DFT results

formula; symmetry; method; fractional change in magnetic moment per fractional change in volume; bulk modulus (K) [GPa]
tetragonal MnCoRh4Ga2; P4/mmm; r2SCAN meta-GGA; 0.22; 211
tetragonal Y2NiPt3Al4; P-4m2; r2SCAN meta-GGA; 3.63; 131
tetragonal CoNi8; I4/mmm; r2SCAN meta-GGA; 0.44; 224
tetragonal ordered Zr0.5Ti0.5In; P4/mmm; r2SCAN meta-GGA; 1.50; 96.7
FePtO4; Cmmm; r²SCAN+U; 0.73; 192
Y4IrTeSe2; P2/m; r²SCAN+rVV10; 5.25; 68.5
monoclinic La2MnScSe6; P21/c; r²SCAN+rVV10; 0.37; 64.1
tetragonal FeAgGa; P4/nmm; r2SCAN meta-GGA; 0.52; 118
tetragonal Ti2CrIr; P4/mmm; r2SCAN meta-GGA; 3.28; 187
cubic Ni4CuIn; F-43m; r2SCAN meta-GGA; 3.03; 167
Y4ZnGa3; Imm2; r2SCAN meta-GGA; -1.49; 69.0
cubic Nb6VIn; Pm-3; r2SCAN meta-GGA; 3.92; 166